First-principles data

1. IrAg [#187]: RPBE unit cell volume 32.77 Å³, number of formula units Z 1
2. Sc$_{2}$ZrAl$_{2}$C$_{3}$O$_{2}$ [#160]: r2SCAN unit cell volume (hexagonal axes, Z = 3) 358.8 Å³
3. Hf3Sn [P42/n]: r2SCAN+rVV10 unit cell volume (Z = 8) 712.6 Å³
4. Ba6InAu [I4/mmm]: HSE06 unit cell volume (16 atoms) 821.9 Å³, volume per atom 51.37 Å³